Computed values

| Formula | Symmetry | Case | Method | Remark | Result |
|---|---|---|---|---|---|
| Ag3Hf2TiZr6 | #65 | -1.5% biaxial strain parallel to (001) | r2SCAN+SOC | - | density of states within about 0.4 eV of the Fermi energy 0.827 states/eV per atom |
| Pb3S4Se4W | #160 | at the lattice parameters of WSn3S4Se4 | DFT (r2SCAN) | - | density of states within about 0.4 eV of the Fermi energy 0.468 states/eV per atom |
| La6O2Sn3 | #139 | - | DFT (r2SCAN) | - | density of states within about 0.4 eV of the Fermi energy 0.498 states/eV per atom |
| AuCuTi | #191 | (1,1) superlattice | PBEsol+SOC | - | density of states within about 0.4 eV of the Fermi energy 0.734 states/eV per atom |
| GeSiV | #153 | - | r2SCAN+rVV10 | - | density of states within about 0.4 eV of the Fermi energy 0.462 states/eV per atom |
| Al2Co3Mo3 | #155 | lead on the aluminum site, 1/8 substitution | r2SCAN+rVV10 | - | density of states within about 0.4 eV of the Fermi energy 0.870 states/eV per atom |
| HgNi2Pt8Zn | #139 | - | GAM | - | density of states within about 0.4 eV of the Fermi energy 1.021 states/eV per atom; spin polarization near EF -39.29 %; maximum local spin moment 0.946 μ_B; enthalpy of mixing ΔH_mix from the P4/mmm end members Pt4NiZn and Pt4NiHg 17.06 meV/atom |
| Ag4CaMg2 | #139 | - | MS-B86bl | - | density of states within about 0.4 eV of the Fermi energy 0.356 states/eV per atom |
| Ag3Au8Sr | #8 | lithium on the silver site (next to 3 Ag, 12 Au and 1 Sr), 1/9 substitution | DFT-PBEsol | - | density of states within about 0.4 eV of the Fermi energy 0.250 states/eV per atom |
| C18H10Cl2Sb2O4 | #14 | - | rVV10 | - | density of states within about 0.4 eV of the Fermi energy 0.061 states/eV per atom; shear modulus (VRH average) 7.79 GPa; E_Hill 20.25 GPa; Poisson's ratio (Hill) 0.300 |
| SeTeZr2 | #26 | - | MS-PBEl | - | density of states within about 0.4 eV of the Fermi energy 0.420 states/eV per atom |
| Ba4CdSn4Zn3 | #44 | - | SOGGA | - | density of states within about 0.4 eV of the Fermi energy 0.406 states/eV per atom |
| Rh2Sr | #194 | - | r2SCAN+SOC | - | density of states within about 0.4 eV of the Fermi energy 0.938 states/eV per atom |
| C20H20F6O4PS12 | P-1 | -0.75% uniaxial strain along [010] | r2SCAN+D3(BJ) | - | density of states within about 0.4 eV of the Fermi energy 0.067 states/eV per atom |
| TaNbW6 | Cmmm | - | DFT (r2SCAN) | - | density of states within about 0.4 eV of the Fermi energy 0.386 states/eV per atom; energy relative to the ordered P4/mmm structure 0.028 meV/atom |
| Al2GeLa2 | #63 | neutral aluminum vacancy defect (next to 1 Al and 2 Ge), 30-atom host supercell | DFT (LDA) | - | density of states within about 0.4 eV of the Fermi energy 0.709 states/eV per atom |
| SrPdAu4 | Amm2 | - | WC | - | density of states within about 0.4 eV of the Fermi energy 0.271 states/eV per atom |
| MnPt4 | I4/m | - | DFT (r2SCAN) | - | density of states within about 0.4 eV of the Fermi energy 0.876 states/eV per atom; spin polarization near EF 0.40 %; maximum zone-centre vibrational frequency of the computational cell 201.5 cm^-1; maximum local spin moment 4.192 μ_B |
| AlB2-type CaSi2 | - | - | hybrid DFT (HSE06) | - | density of states within about 0.4 eV of the Fermi energy 0.421 states/eV per atom |
| CO2 | Fm-3m | at 6 GPa | r2SCAN+rVV10 | - | density of states within about 0.4 eV of the Fermi energy 0.584 states/eV per atom; relative enthalpy ΔH vs. the Cmce polymorph 3646 meV/atom |
| NbSTe | #8 | - | SOGGA | doubtful: the average over energy may be far from the value at the Fermi level itself, and can even change the other way | density of states within about 0.4 eV of the Fermi energy 0.725 states/eV per atom |
| Cu2MgNZn | #123 | - | hybrid DFT (HSE06) | - | density of states within about 0.4 eV of the Fermi energy 0.244 states/eV per atom |
| HfMoSeTe3 | P-6m2 | - | rev-vdW-DF2 | - | density of states within about 0.4 eV of the Fermi energy 0.404 states/eV per atom |
| InSb | #63 | - | DFT (LDA) | - | density of states within about 0.4 eV of the Fermi energy 0.421 states/eV per atom |
| Co14FeGe | #123 | neutral cobalt vacancy defect (site 3 of 5), 32-atom host supercell | DFT (r2SCAN) | - | density of states within about 0.4 eV of the Fermi energy 0.789 states/eV per atom; spin polarization near EF -65.06 %; net magnetic moment of the simulation cell (spin only) 53.87 μ_B; maximum local spin moment 2.969 μ_B |
| Ag4AlCa2Zn3 | #115 | - | r2SCAN+SOC | doubtful | density of states within about 0.4 eV of the Fermi energy 0.397 states/eV per atom |
| CrGaNi2 | #221 | - | DFT-PBEsol | not the ground state | density of states within about 0.4 eV of the Fermi energy 0.932 states/eV per atom; spin polarization near EF 13.61 %; maximum local spin moment 2.266 μ_B |
| Ir3Mg2Zn6 | #12 | - | hybrid DFT (HSE06) | - | density of states within about 0.4 eV of the Fermi energy 0.303 states/eV per atom |
| Ba3Ga4Si2 | C2/m | Cu substituting for Si, 1 in 6 | DFT-PBEsol | - | density of states within about 0.4 eV of the Fermi energy 0.571 states/eV per atom |
| Ca8Pd6Sr | #148 | neutral strontium self-interstitial, 30-atom host supercell | r2SCAN-L | - | density of states within about 0.4 eV of the Fermi energy 0.457 states/eV per atom |
| CoNiRu2Si4Sr4 | #39 | - | DFT-PBEsol | - | density of states within about 0.4 eV of the Fermi energy 0.648 states/eV per atom; energy relative to the ordered I-42m structure 6.955 meV/atom |
| Be8HfTa3 | #69 | - | hybrid DFT (HSE06) | - | density of states within about 0.4 eV of the Fermi energy 0.268 states/eV per atom |